{"compound": "BLaMgN", "space_group": "#129", "method": "GGA-PBEsol", "cell volume [Å³]": 123.3, "number of atoms in the cell": 8}
{"compound": "Al3Sb4Y", "space_group": "#25", "method": "GGA-PBEsol", "remark": "doubtful: it relaxed to a cell whose proportions differ from the given one's by over 8%", "cell volume V (8 atoms) [Å³]": 234.9, "volume per atom [Å³]": 29.36}
{"compound": "Ag4MnO3S", "space_group": "#1", "method": "r2SCAN+rVV10", "unit cell volume (Z = 8) [Å³]": 1084}
{"compound": "CuGaHf", "space_group": "#187", "method": "PET-OMat-S (machine-learned potential)", "unit cell volume (Z = 2) [Å³]": 98.15}
{"compound": "C40 Al2W", "method": "LAK", "unit cell volume [Å³]": 138.9, "number of formula units Z": 3}
{"compound": "BHf3N2", "space_group": "#71", "method": "r²SCAN", "conventional cell volume (Z = 2) [Å³]": 148.1}
{"compound": "Bi2Se3", "space_group": "P31c", "method": "GGA-PBEsol", "unit cell volume [Å³]": 571.4, "number of formula units Z": 4}
{"compound": "CdF6Li2", "space_group": "#225", "method": "DFT-LDA", "unit cell volume [Å³]": 431.3, "number of formula units Z": 4}
{"compound": "O2Se2ThZr", "space_group": "#99", "method": "optB86b-vdW", "conventional cell volume (6 atoms) [Å³]": 102.5}
{"compound": "Ti4SeS", "space_group": "P-6m2", "method": "SOGGA", "volume of the unit cell (6 atoms) [Å³]": 96.28}
{"compound": "L12 Au3Pd", "method": "PET-MAD-S 1.6 (machine-learned potential)", "volume of the conventional unit cell [Å³]": 68.31, "number of atoms in the cell": 4}
{"compound": "Pb5Bi2O8", "space_group": "P4mm", "method": "r2SCAN+rVV10", "unit cell volume (Z = 1) [Å³]": 314.2}
{"compound": "zinc-blende CdS", "space_group": "F-43m", "method": "SCAN", "cell volume V [Å³]": 201.2, "number of atoms in the cell": 8}
{"compound": "GaPdRuSc", "space_group": "#216", "method": "r²SCAN", "unit-cell volume [Å³]": 241.9, "number of atoms in the cell": 16}
{"compound": "In6Ga4As3P5Sb2", "space_group": "Cm", "method": "SevenNet-l3i5+D3(BJ) (machine-learned potential)", "conventional cell volume [Å³]": 1035, "number of formula units Z": 2}
{"compound": "B2 AuMg", "space_group": "#221", "method": "AM05", "volume of the unit cell (Z = 1) [Å³]": 34.58}
{"compound": "Lu4O", "space_group": "#221", "method": "DFT-LDA", "cell volume (Z = 1) [Å³]": 100.6}
{"compound": "Ti", "space_group": "Fm-3m", "method": "BLYP", "cell volume (4 atoms) [Å³]": 71.17}
{"compound": "elpasolite Cs2NaScBr6", "space_group": "Fm-3m", "method": "r2SCAN+rVV10", "unit cell volume [Å³]": 1323, "number of atoms in the cell": 40, "volume per atom [Å³]": 33.07}
{"compound": "Cs2NaTaSe4", "space_group": "Fddd", "method": "r2SCAN+rVV10", "volume of the conventional unit cell [Å³]": 2392, "number of formula units Z": 8}
{"compound": "Na4ICl3", "space_group": "P63/mmc", "method": "GGA-PBE", "volume of the conventional unit cell [Å³]": 507.4, "number of formula units Z": 2, "volume per atom [Å³]": 31.71}
{"compound": "AuKS2", "space_group": "#63", "method": "r²SCAN", "unit cell volume (16 atoms) [Å³]": 497.9}
{"compound": "Mg2Y13", "space_group": "#2", "method": "r²SCAN", "unit-cell volume [Å³]": 480.6, "number of atoms in the cell": 15, "volume per atom [Å³]": 32.04}
{"compound": "C3Ti2V2", "space_group": "#12", "method": "GGA-PBEsol", "volume of the unit cell (14 atoms) [Å³]": 147.9, "volume per atom [Å³]": 10.56}